* Ruddlesden–Popper Sr3Ru2O7 (Ccce), (110) surface plane, top layer O (out of SrO2), then SrO (out of SrO2) and O: r2SCAN electron work function 3.7 eV